In2HfS3 (space group P21/m); HSE06 + spin-orbit coupling; electrical conductivity divided by relaxation time (undoped, third-best conducting axis, 300 K): 0.086 ×10¹⁸ per Ω m s; electrical conductivity divided by relaxation time (undoped, third-best conducting axis, 600 K): 0.53 ×10¹⁸ per Ω m s; electrical conductivity divided by relaxation time (undoped, third-best conducting axis, 900 K): 1.1 ×10¹⁸ per Ω m s